According to DFT (PBEsol), ordered CoSi1.5Ge0.5 (space group Pn-3m) has a unit cell volume of 155.3 Å³, a number of atoms in the cell of 12 and a volume per atom of 12.94 Å³.
According to r2SCAN meta-GGA, AgCsF4 (space group C2/m) has a volume of the conventional unit cell (12 atoms) of 220.8 Å³ and a volume per atom of 18.40 Å³.
At the r2SCAN meta-GGA level, Mg6YLa2 (space group P6/mmm) shows a volume of the unit cell (Z = 1) of 249.8 Å³.
At the optPBE-vdW level, CrVNb4C2N4 (space group Cm) shows a unit cell volume (24 atoms) of 250.2 Å³.
At the vdW-DF-cx level, C14 Mn2Hf (space group P6_3/mmc) shows a volume of the conventional unit cell (Z = 4) of 163.0 Å³.
At the DFT-LDA level, Mg2Rh6C (space group Fm-3m) shows a cell volume V of 469.5 Å³ and a number of formula units Z of 4.
At the r2SCAN+D3 level, hexagonal La2O3 (space group P-3m1) shows a volume of the unit cell (Z = 1) of 81.30 Å³.
According to r2SCAN+D3, cotunnite-type SrH2 (space group Pnma) has a volume of the unit cell of 174.6 Å³ and a number of atoms in the cell of 12.